Computed values

DFT-PBEsol gives hexagonal scandium monoselenide (ScSe) (P-6m2) a phonon-limited resistivity at 300 K of 51 μΩ cm.
DFT-PBEsol predicts that L21 ScPd2Al has a phonon-limited resistivity at 300 K of 21 μΩ cm.
PBEsol + SOC predicts that rhombohedral Ta4C3 (R3m) has a phonon-limited resistivity at 300 K of 61 μΩ cm. As measured, TaC0.75 (alloy, γ, Fm-3m) has a resistivity of 110.8 μΩ cm.